DFT results

We ran r²SCAN on Mn4FeGe3N8 [P-4] and found that its shear modulus of elasticity is 66 GPa and its Young's modulus is 175 GPa. When CuV4Te8 [No. 216] is calculated with r²SCAN+rVV10, the shear modulus of elasticity is 25.6 GPa, the Young's modulus is 66.6 GPa, the Poisson's ratio is 0.30, the ρ_calc is 6.59 g/cc, the K is 55.4 GPa and the universal anisotropy index (5G_V/G_R + K_V/K_R − 6) is 0.00. When LaTiPt2Ge2 [No. 164] is calculated with SevenNet-l3i5 (machine-learned potential), the elastic stiffness coefficient c44 is 19.93 GPa, the ν_VRH is 0.400, the aggregate compressional wave velocity V_P is 3.817 km s⁻¹, the speed of sound (shear waves, polycrystal) is 1.560 km s⁻¹ and the Θ_D (elastic) is 195.4 K. When W5Mo7 [C2/m] is calculated with r²SCAN, the elastic constant C46 is 0.0 GPa.